compound & space group & theory & remark & result \\
\hline
Fr2LiCeBr6 & Fm-3m & r2SCAN+U & - & heat capacity Cv at 50 K 162 J/(mol K); heat capacity Cv at 100 K 214 J/(mol K); heat capacity Cv at 200 K 239 J/(mol K); heat capacity Cv at 298 K 245 J/(mol K); heat capacity Cv at 600 K 248 J/(mol K); heat capacity Cv at 1000 K 249 J/(mol K) \\
Ba3O9Sc2Ta & P-3m1 & DFT-r2SCAN & - & E_above_hull 31 meV per atom; E_coh per atom 6.53 eV per atom; Fermi-level density of states 0.29 per eV per atom; bare linear specific-heat coefficient γb 10.3 mJ/(mol K²); crystal density 6.45 g/cm3; formation energy per atom including spin-orbit coupling -3.351 eV per atom \\
Au2Ca2CoNiP4 & C222 & PBEsol+DMFT & - & electronic specific heat coefficient Cel/T 38.13 mJ/(mol K²) \\
amorphous SiO1.381N0.413 & - & r2SCAN+rVV10 & a learned potential made the glass; the cells have voids & vibrational entropy (300 K) 1.50 k_B per atom; zero-point energy 107 meV per atom \\